[r2SCAN meta-GGA] DyCr6Ge6 [Amm2, orthorhombic]: net moment without 4f moments = 0.00 μB per formula unit
[r2SCAN+rVV10] Ho5PdBi2 [Pnma, orthorhombic]: net moment without 4f moments = 1.01 μB per formula unit, magnetisation without 4f moments = 0.054 T, spin polarisation at Fermi level percent without 4f moments = 6
[r2SCAN meta-GGA] Er12Re5C15 [P-62m]: net moment without 4f moments = 0.67 μB per formula unit, magnetisation without 4f moments = 0.016 T, spin polarisation at Fermi level percent without 4f moments = 46